TiCr<sub>2</sub>Li<sub>3</sub>O<sub>6</sub> (P-1); r2SCAN+U; average atomic basin volume of lithium from Bader analysis: 2.9 Å³; average atomic basin volume of chromium from Bader analysis: 7.6 Å³; average atomic basin volume of titanium from Bader analysis: 7.7 Å³; average atomic basin volume of oxygen from Bader analysis: 12.6 Å³
indium β-alumina (Al<sub>11</sub>InO<sub>17</sub>); r²SCAN; average atomic basin volume of indium from Bader analysis: 29.8 Å³; average atomic basin volume of aluminum from Bader analysis: 3.3 Å³; average atomic basin volume of oxygen from Bader analysis: 14.1 Å³
NH<sub>5</sub>VSe<sub>2</sub>O<sub>7</sub> (P2<sub>1</sub>/m); r2SCAN+U; average atomic basin volume of nitrogen from Bader analysis: 15.1 Å³; average atomic basin volume of hydrogen from Bader analysis: 2.4 Å³; average atomic basin volume of vanadium from Bader analysis: 7.4 Å³; average atomic basin volume of selenium from Bader analysis: 14.0 Å³; average atomic basin volume of oxygen from Bader analysis: 14.7 Å³
Ga<sub>2</sub>V<sub>3</sub>HfN<sub>2</sub> (P3m1); r²SCAN; average atomic basin volume of hafnium from Bader analysis: 13.3 Å³; average atomic basin volume of vanadium from Bader analysis: 9.8 Å³; average atomic basin volume of gallium from Bader analysis: 18.9 Å³; average atomic basin volume of nitrogen from Bader analysis: 10.3 Å³
Ni<sub>2</sub>Mg<sub>5</sub>Y (Immm); r²SCAN; average atomic basin volume of yttrium from Bader analysis: 18.9 Å³; average atomic basin volume of magnesium from Bader analysis: 10.0 Å³; average atomic basin volume of nickel from Bader analysis: 44.5 Å³
PdCuZn3 (Pnma); r²SCAN; average atomic basin volume of palladium from Bader analysis: 17.2 Å³; average atomic basin volume of copper from Bader analysis: 12.8 Å³; average atomic basin volume of zinc from Bader analysis: 12.3 Å³
Y2PS (R-3m); r²SCAN; average atomic basin volume of yttrium from Bader analysis: 15.1 Å³; average atomic basin volume of phosphorus from Bader analysis: 29.8 Å³; average atomic basin volume of sulfur from Bader analysis: 28.2 Å³
Ga<sub>5</sub>ZnIr<sub>6</sub> (Immm); r²SCAN; average atomic basin volume of iridium from Bader analysis: 17.9 Å³; average atomic basin volume of zinc from Bader analysis: 9.5 Å³; average atomic basin volume of gallium from Bader analysis: 9.6 Å³
La3Ni7Ge4 (C2/m); r²SCAN; average atomic basin volume of lanthanum from Bader analysis: 20.2 Å³; average atomic basin volume of nickel from Bader analysis: 14.4 Å³; average atomic basin volume of germanium from Bader analysis: 18.4 Å³
C<sub>6</sub>H<sub>8</sub>Li<sub>2</sub>O<sub>10</sub>S<sub>2</sub> (P-1); r2SCAN+rVV10; average atomic basin volume of lithium from Bader analysis: 3.1 Å³; average atomic basin volume of hydrogen from Bader analysis: 2.8 Å³; average atomic basin volume of carbon from Bader analysis: 10.0 Å³; average atomic basin volume of oxygen from Bader analysis: 16.9 Å³; average atomic basin volume of sulfur from Bader analysis: 5.0 Å³
Ti<sub>4</sub>Se<sub>5</sub>S (C2/m); r²SCAN; average atomic basin volume of titanium from Bader analysis: 9.9 Å³; average atomic basin volume of selenium from Bader analysis: 27.5 Å³; average atomic basin volume of sulfur from Bader analysis: 20.4 Å³
AuAgPd<sub>2</sub>Mg<sub>4</sub> (R-3m); r²SCAN; average atomic basin volume of magnesium from Bader analysis: 5.7 Å³; average atomic basin volume of palladium from Bader analysis: 27.1 Å³; average atomic basin volume of silver from Bader analysis: 26.1 Å³; average atomic basin volume of gold from Bader analysis: 30.2 Å³
C<sub>2</sub>H<sub>8</sub>N<sub>4</sub>O<sub>4</sub>S<sub>2</sub> (P-1); r2SCAN+rVV10; average atomic basin volume of carbon from Bader analysis: 5.6 Å³; average atomic basin volume of hydrogen from Bader analysis: 2.5 Å³; average atomic basin volume of oxygen from Bader analysis: 16.3 Å³; average atomic basin volume of nitrogen from Bader analysis: 14.8 Å³; average atomic basin volume of sulfur from Bader analysis: 16.7 Å³
BiGa (C2/m); r2SCAN+rVV10; average atomic basin volume of gallium from Bader analysis: 19.7 Å³; average atomic basin volume of bismuth from Bader analysis: 33.0 Å³
Ga<sub>2</sub>MgSiN<sub>4</sub> (I-42m); r²SCAN; average atomic basin volume of magnesium from Bader analysis: 5.1 Å³; average atomic basin volume of gallium from Bader analysis: 9.4 Å³; average atomic basin volume of silicon from Bader analysis: 3.3 Å³; average atomic basin volume of nitrogen from Bader analysis: 15.1 Å³
SnCuSeF (P4/nmm); r²SCAN; average atomic basin volume of copper from Bader analysis: 13.1 Å³; average atomic basin volume of tin from Bader analysis: 19.7 Å³; average atomic basin volume of selenium from Bader analysis: 24.9 Å³; average atomic basin volume of fluorine from Bader analysis: 13.1 Å³